Calculated properties

Compound	Space group	Method	Remark	Total spin moment [μB per formula unit]
marcasite-type RuAs2	Pnnm	DFT-r2SCAN	-	0.00
LiGaCrO4	C2/c	r2SCAN+U	-	2.00
NaSiBO4	P6_3	DFT-r2SCAN	-	0.00
LiSrVO4 (lithium strontium vanadate)	I-4	DFT-PBEsol	-	0.00
Sr2Se7O16	P1	DFT-PBEsol	-	0.00
Cs4PdSn4	C2/c	DFT-PBE	-	0.00
Zn2HfO4	C2/m	DFT-HSE06	-	0.00
NaMgFe(SO4)3	R-3	r2SCAN+U	-	0.00
ZnVAlO4	Imma	HISS	other calculations of this phase find no net moment	2.00
B2 TiAu	-	MS0	doubtful; another spin order may be lower	1.11
CeSF (cerium fluorosulfide)	P4/nmm	PBEsol+SOC	-	0.85
Re3MnIr4	Pmma	DFT-r2SCAN	-	0.00
AcNbO4	P2/c	DFT-r2SCAN	-	0.00
langasite-type Sr3Fe3SbSi2O14	-	r2SCAN+U	-	5.00
K6(B3O6)(N3)3	R32	DFT-r2SCAN	-	0.00
Ti7P4	C2/m	DFT-r2SCAN	-	0.39